DFT results

monoclinic GaH3 (P21/c, No. 14) by r2SCAN+D4 → total magnetic moment per formula unit 0.00 μB
Sr9HO8 (I4/mmm) by r2SCAN+rVV10 → magnetic moment 0.00 μB/formula unit
RhCo2Ni9 (P4/mmm) by v2-sregTM (remark: another spin order may be lower) → total magnetic moment per formula unit 10.29 μB
hexagonal In4TaMoS4 (P-6m2, No. 187) by rev-vdW-DF2 → total magnetic moment 0.00 μB per formula unit
cubic U4Ir7Ge6 (Im-3m, No. 229) by r2SCAN → net moment 0.00 μB/formula unit
FeSn(BO3)2 (P-1) by r2SCAN+U → net moment per formula unit 0.00 μB
rhombohedral Ba4CrMo2O12 (R-3m, No. 166) by r2SCAN (remark: another spin order may be lower) → net magnetic moment per formula unit 1.99 μB
tetragonal CuInSiTe4 (I-4, No. 82) by r2SCAN+rVV10 → magnetic moment per formula unit 0.00 μB